Calculated properties

[MACE-MPA-0 (machine-learned potential)] GaCdZnNaO₄ [I4̄]: volume of the unit cell (16 atoms) = 223.7 Å³, volume per atom = 13.98 Å³
[r2SCAN+SOC] GaSc₂Y₃N₆ [P4/mmm]: volume of the unit cell (Z = 1) = 155.3 Å³, volume per atom = 12.94 Å³
[PBE] HgEr [Pm3̄m]: volume of the unit cell = 50.24 Å³, number of formula units Z = 1
[Stillinger-Weber (force field)] ZnHgSeS [R3m]: volume of the unit cell (hexagonal axes) = 285.2 Å³, number of formula units Z = 3